DFT results

beryllium selenide (P4/nmm), +1% [100] uniaxial strain, lateral dimensions fixed by GFN1-xTB (tight binding) → minimum optical phonon frequency ω_min at the Γ point (imaginary modes negative) 102.9 cm⁻¹
CrB-type tantalum monoboride, biaxially strained by +1.6% in the (001) plane by r²SCAN → minimum optical phonon frequency ω_min at the Γ point (imaginary modes negative) 158.1 cm⁻¹
NaCa₂CsCl₆ (R3) by PET-MAD-S 1.6+D3(BJ) (machine-learned potential) → minimum optical phonon frequency ω_min at the Γ point (imaginary modes negative) 40.15 cm⁻¹
VW₂C₂ (Immm) by r²SCAN → minimum optical phonon frequency ω_min at the Γ point (imaginary modes negative) 135.8 cm⁻¹
perovskite potassium tantalate, sheared by +3.6% between the [001] and [110] axes by HSE06 → minimum optical phonon frequency ω_min at the Γ point (imaginary modes negative) -62.93 cm⁻¹
Ti₄MgC₂P (P6̄m2) by PBEsol → minimum optical phonon frequency ω_min at the Γ point (imaginary modes negative) 103.8 cm⁻¹, 300 K lattice-scattering resistivity in the basal plane 22.66 μΩ cm, c-axis ρ_e-ph at 300 K 94.08 μΩ cm, EPC constant λ 0.360, electronic mean free path ℓ at 300 K 4.653 nm
SrMgAsI (R3̄m) by PET-OMat-S+D3(BJ) (machine-learned potential) → minimum optical phonon frequency ω_min at the Γ point (imaginary modes negative) 37.79 cm⁻¹
NbPt2 (Immm), +0.8% biaxial strain in the (001) plane by PET-MAD-S 1.6 (machine-learned potential) → minimum optical phonon frequency ω_min at the Γ point (imaginary modes negative) 96.38 cm⁻¹
B₂PAs (P4̄m2), +1.5% biaxial strain in (100), no Poisson relaxation by GFN1-xTB (tight binding) → minimum optical phonon frequency ω_min at the Γ point (imaginary modes negative) 220.0 cm⁻¹
RbKAu₂SeS (Amm2), biaxially strained by +1% in the (001) plane by PBEsol → minimum optical phonon frequency ω_min at the Γ point (imaginary modes negative) 19.66 cm⁻¹, ε_∞ (isotropic average) 4.790, n_∞ (orientational average) 2.189
BeZnS₂ (P4̄m2) by PET-MAD-S 1.6 (machine-learned potential) → minimum optical phonon frequency ω_min at the Γ point (imaginary modes negative) 151.1 cm⁻¹, mean phonon thermal conductivity κ_ph at a temperature of 300 K 30.62 W/mK, phonon thermal conductivity perpendicular to the c-axis at 300 K 35.34 W/mK, lattice thermal conductivity in the c direction at 300 K 21.18 W/mK, average κ_L at 300 K (isotopically pure) 33.85 W/mK
nickel disulfide (P3̄m1) by LDA (remark: doubtful: it relaxed to a cell whose proportions differ from the given one's by over 8%) → minimum optical phonon frequency ω_min at the Γ point (imaginary modes negative) 212.9 cm⁻¹
AuCuIn₄ (P4/mmm), biaxially strained by -0.5% in the (110) plane by r²SCAN → minimum optical phonon frequency ω_min at the Γ point (imaginary modes negative) 66.01 cm⁻¹
calcium metaantimonate (C2/m) by r²SCAN → minimum optical phonon frequency ω_min at the Γ point (imaginary modes negative) 149.1 cm⁻¹, ε_∞ (isotropic average) 3.472, n_∞ (orientational average) 1.863
vacancy-ordered double perovskite cesium hafnium bromide by PBEsol → minimum optical phonon frequency ω_min at the Γ point (imaginary modes negative) 29.17 cm⁻¹
Al₆As₅Sb (C222), at 2 gigapascals by PBEsol → minimum optical phonon frequency ω_min at the Γ point (imaginary modes negative) 71.29 cm⁻¹, mean phonon thermal conductivity κ_ph at a temperature of 300 K 36.44 W/mK, average κ_L at 300 K (isotopically pure) 36.76 W/mK
aluminum arsenate (P2/c) by HSE06 → minimum optical phonon frequency ω_min at the Γ point (imaginary modes negative) 236.4 cm⁻¹
Fr2Mn2BrCl5 (Amm2), +0.8% uniaxial strain along [100] by PBEsol (remark: not the ground state) → minimum optical phonon frequency ω_min at the Γ point (imaginary modes negative) 22.43 cm⁻¹
MoNi (Pmma), sheared by +2.25% between the [001] and [100] axes by r²SCAN → minimum optical phonon frequency ω_min at the Γ point (imaginary modes negative) 61.26 cm⁻¹
CdPdAu₆ (I4/mmm), at 6 gigapascals by HSE06 → minimum optical phonon frequency ω_min at the Γ point (imaginary modes negative) 62.93 cm⁻¹
MgCdHg2Se4 (Cm) by MACE-MPA-0 (machine-learned potential) → minimum optical phonon frequency ω_min at the Γ point (imaginary modes negative) 23.12 cm⁻¹
SrAg₅ (F4̄3m) by PBEsol → minimum optical phonon frequency ω_min at the Γ point (imaginary modes negative) 51.68 cm⁻¹
Ag₃Ga₂InSeS₅ (P1) by PET-OMat-S (machine-learned potential) → minimum optical phonon frequency ω_min at the Γ point (imaginary modes negative) 27.00 cm⁻¹
ordered ZnS₀.₂₅Se₀.₇₅ (P3m1), at 3 gigapascals by PBEsol → minimum optical phonon frequency ω_min at the Γ point (imaginary modes negative) 41.02 cm⁻¹